{"formula": "Sb4S3", "sg": "R-3m", "xc": "r²SCAN+rVV10", "net moment per formula unit [μB]": 0.00}
{"formula": "Ba3MgRhO6", "sg": "R-3c", "xc": "r²SCAN", "total magnetic moment [μB/formula unit]": 1.00}
{"formula": "BiNiPt6", "sg": "P4/mmm", "xc": "r²SCAN", "remark": "doubtful: the run may have ended in a false, metastable or unconverged electronic or spin state; another spin order may be lower", "magnetic moment per formula unit [μB]": 2.13}
{"formula": "Nb5HfSc6O24", "sg": "P-1", "xc": "r²SCAN", "remark": "the magnetic order is undecided", "magnetic moment [μB/formula unit]": 1.00}
{"formula": "Zn2La6C", "sg": "P21/c", "xc": "r²SCAN", "total spin moment [μB per formula unit]": 0.34}
{"formula": "Ru3Al", "sg": "Fm-3m", "xc": "TM", "remark": "another spin order may be lower", "total spin moment per formula unit [μB]": 1.39}
{"formula": "Zn2AsN3", "sg": "Cmc21", "xc": "HSE", "net moment per formula unit [μB]": 0.00}
{"formula": "CoTlO2", "sg": "Pna21", "xc": "r²SCAN", "net moment [μB/formula unit]": 0.00}
{"formula": "TiHf3Sb2", "sg": "Immm", "xc": "r²SCAN", "total magnetization [μB per formula unit]": 0.00}
{"formula": "vanadium(IV) selenide (VSe2)", "sg": "P-3m1", "xc": "LDA (VWN)", "remark": "not the ground state", "magnetic moment [μB per formula unit]": 0.00}
{"formula": "Sc4TaN5", "sg": "Immm", "xc": "r²SCAN", "magnetic moment per formula unit [μB]": 0.00}
{"formula": "Ag2Mg2Ba", "sg": "I4/mmm", "xc": "r²SCAN", "magnetic moment [μB/formula unit]": 0.00}
{"formula": "InIrLa", "sg": "P-62m", "xc": "GGA-PBE", "total spin moment per formula unit [μB]": 0.00}
{"formula": "Sb2SeS2", "sg": "Pnma", "xc": "r²SCAN+rVV10", "total magnetic moment [μB/formula unit]": 0.00}
{"formula": "VMg2P3N8", "sg": "R3", "xc": "r²SCAN", "total spin moment [μB/formula unit]": 0.00}
{"formula": "NiCo2Fe2", "sg": "C2/m", "xc": "GGA-PBE", "remark": "another spin order may be lower", "magnetic moment [μB/formula unit]": 9.13}
{"formula": "SrK6I8", "sg": "Fm-3m", "xc": "r²SCAN", "total spin moment [μB per formula unit]": 0.00}
{"formula": "Pd2VHf2", "sg": "I4/mmm", "xc": "BLYP", "remark": "another spin order may be lower", "total magnetization [μB per formula unit]": 2.47}
{"formula": "Cs2NiCl5", "sg": "P4/mmm", "xc": "r²SCAN", "total spin moment per formula unit [μB]": 0.00}
{"formula": "Ni4Si", "sg": "I4/m", "xc": "r²SCAN", "remark": "the magnetic order is undecided", "net moment [μB/formula unit]": 0.00}
{"formula": "V5Sr2Ba3O14", "sg": "P1", "xc": "PBE+U", "remark": "another spin order may be lower", "magnetic moment [μB/formula unit]": 7.01}
{"formula": "FeNi3", "sg": "I4/mmm", "xc": "GGA-PBE", "total magnetization [μB per formula unit]": 4.58}
{"formula": "potassium trithiostannate (K2SnS3)", "sg": "Pnma", "xc": "r²SCAN", "net moment [μB/formula unit]": 0.00}
{"formula": "Cu3Pd", "sg": "Fm-3m", "xc": "GGA-PBE", "total magnetic moment [μB/formula unit]": 0.00}